DFT results

YCrO4 (P21/c) by HSE06 -> calculated min. direct gap 2.29 eV
CsBr2F7 (P21/c) by HSE06 -> calculated min. direct gap 4.57 eV, calculated electronic band gap Eg with SOC included 4.57 eV
FeCsF4 (P4/nmm) by HSE06 -> calculated min. direct gap 4.88 eV
C14H28Cu2O20 (P-1) by HSE06 -> calculated min. direct gap 3.34 eV
Al4CaSi2O11 (Cc) by HSE06 -> calculated min. direct gap 7.49 eV, calculated electronic band gap Eg with SOC included 7.36 eV
InMnBiO6 (P-31c) by HSE06 -> calculated min. direct gap 2.75 eV, calculated electronic band gap Eg with SOC included 2.77 eV
CrCaO2Br (C2/m) by HSE06 -> calculated min. direct gap 4.00 eV
C22H28I4N4O2PtS2 (P-1) by r2SCAN+rVV10 -> calculated min. direct gap 1.94 eV, calculated electronic band gap Eg with SOC included 1.58 eV
CsAg5Te3 (P42/mnm), on the r2SCAN+rVV10 structure by B3LYP -> calculated min. direct gap 0.91 eV
TcAgTlCl6 (P-31c) by HSE06 -> calculated min. direct gap 2.34 eV
InYTl2Cl6 (R3) by HSE06 -> calculated min. direct gap 3.55 eV, calculated electronic band gap Eg with SOC included 3.33 eV, calculated lowest direct energy gap with spin–orbit effects 3.40 eV
smithsonite (ZnCO3) (R-3c) by HSE06 -> calculated min. direct gap 6.82 eV, density ρ 4.40 g/cm3, energy relative to the most stable decomposition products 21 meV/atom [experiment: density 4.398 g/cm³ (rhombohedral)]
H-form P4O10 by HSEsol -> calculated min. direct gap 8.06 eV
Si2B2O7 (C2/m) by HSE06 -> calculated min. direct gap 7.25 eV
Ti2Rb2O5 (C2/m) by r²SCAN -> calculated min. direct gap 3.90 eV
LiAlSi2O6·H2O (P1) by HSE06 -> calculated min. direct gap 6.86 eV, calculated electronic band gap Eg with SOC included 6.84 eV
ordered Cs0.5K0.5InSb4 (C2) by HSE06 -> calculated min. direct gap 1.59 eV
La3O3Se (R-3) by HSE06 -> calculated min. direct gap 0.94 eV, calculated electronic band gap Eg with SOC included 0.72 eV
Rb3SmTm2Te6 (C2/m) by HSE06 (remark: 4f levels left out) -> calculated min. direct gap 2.63 eV, calculated electronic band gap Eg with SOC included 1.65 eV, calculated lowest direct energy gap with spin–orbit effects 2.50 eV
W3Lu2O12 (Pbcn) by HSE06 -> calculated min. direct gap 6.29 eV
chalcopyrite FeAgSe2 by PBE0 -> calculated min. direct gap 2.51 eV
Be3Cd4Si3O12Te (P-43n) by HSE06 -> calculated min. direct gap 4.27 eV, calculated electronic band gap Eg with SOC included 4.11 eV, calculated lowest direct energy gap with spin–orbit effects 4.12 eV
NiMgBaH4 (P213) by HSE06 -> calculated min. direct gap 2.64 eV, calculated electronic band gap Eg with SOC included 2.44 eV
Ag6AtCl5 (C2/m) by r²SCAN -> calculated min. direct gap 1.20 eV, calculated electronic band gap Eg with SOC included 0.92 eV, calculated lowest direct energy gap with spin–orbit effects 0.99 eV
Ca3As2O8 (P21/c) by r²SCAN -> calculated min. direct gap 4.66 eV
V4GaTe4Se4 (F-43m) by r²SCAN -> calculated min. direct gap 0.59 eV, calculated electronic band gap Eg with SOC included 0.30 eV
gamma-SeO2 (Pmc21) by HSE06 -> calculated min. direct gap 5.28 eV, calculated electronic band gap Eg with SOC included 5.11 eV
Zn2CaF6 (P-31m) by r²SCAN -> calculated min. direct gap 5.74 eV
C12H19NNiSi (P-1) by r2SCAN+rVV10 -> calculated min. direct gap 2.73 eV
BiAu2Rb4P (Amm2) by HSE06 -> calculated min. direct gap 1.62 eV, calculated electronic band gap Eg with SOC included 1.46 eV, calculated lowest direct energy gap with spin–orbit effects 1.46 eV
ordered Cs2.5K0.5Bi (P-6m2) by HSE06 -> calculated min. direct gap 0.60 eV, calculated electronic band gap Eg with SOC included 0.00 eV
Sr3Mn2N4 (Pnna) by HSE06 -> calculated min. direct gap 1.39 eV